First-principles data

K2PaNbO6 (P4mm) by HSE06 => calculated E_g (direct) 4.37 eV, calculated fundamental gap including spin–orbit effects 4.24 eV, calculated smallest direct gap including spin–orbit coupling (SOC) 4.37 eV
cubic Cl12Na3Sn4 (Im-3) by r2SCAN+rVV10 => interband part of Im ε(ω) at a photon energy of 0.5 eV 0.26, interband part of Im ε(ω) at a photon energy of 0.75 eV 0.16, interband part of Im ε(ω) at a photon energy of 1 eV 0.09, interband part of Im ε(ω) at a photon energy of 1.25 eV 0.06, interband part of Im ε(ω) at a photon energy of 1.5 eV 0.03, interband part of Im ε(ω) at a photon energy of 2 eV 0.00
triclinic Ag2CaF6 (P-1) by r2SCAN+rVV10 => V_zz(Ag) -18.5 ×10²¹ V/m², electric field gradient asymmetry η at the silver nucleus 0.34, V_zz(Ca) -1.35 ×10²¹ V/m², electric field gradient asymmetry η at the calcium nucleus 0.77, Ca NQCC (absolute value) 1.34 MHz, highest zero-field quadrupole resonance frequency of the Ca nuclei 0.268 MHz
monoclinic As2Au4Ba(1 0 0) surface (C2/m), slab thickness = 12.0 Å by OFR2 => electron work function 3.89 eV
HfO4Zr (Pc), pair made of Si at the Hf position and the Hf vacancy (Si_Hf–V_Hf), ordered alloy by HSE06 (remark: Si_Hf–v_Hf(+1) can rearrange into a lower defect; the host may rearrange around Si_Hf–v_Hf(+1); a lower state of Si_Hf–v_Hf(+1) may be missing) => total magnetization for charge state q = +1 1 Bohr magnetons
orthorhombic F5IrTi (Cmmm) by r2SCAN+U+rVV10 => mass density 4.87 g cm⁻³, energy above the convex hull of competing phases 130 meV/atom, electronic density of states at the Fermi level N(E_F) 0.12 per eV per atom
Ra2In2O5 (Ima2), interstitial H by DD-RSH-CAM => ε(+/0) − E_v 2.83 eV, E_c − ε(+/0) 0.01 eV
triclinic HfO12Sr4Zr3 (P-1), T = 600 K by r2SCAN => cutoff frequency for 50% of the phonon heat transport 66 1/cm, cutoff frequency for 90% of the phonon heat transport 322 1/cm
rhombohedral CdMn2O6Sn (R3) by r2SCAN+U => NN Mn–O separation 1.92 Å, NN Sn–O separation 2.05 Å, NN Cd–O separation 2.21 Å
tetragonal HgSe4SnTl2 (I-42m) by r2SCAN and r2SCAN+rVV10 (remark: signs depend on the cell's orientation) => ionic part of the EO coefficient r63 -2.16 pm/V, ionic part of the EO coefficient r41 -1.54 pm/V
trigonal HfReSe3Te (P3m1) by rVV10 => formation enthalpy -0.51 eV per atom
monoclinic AgCa2NpO6 (C2/m) by r2SCAN => maximum integrated spin magnetization within an atomic sphere 0.95 Bohr magnetons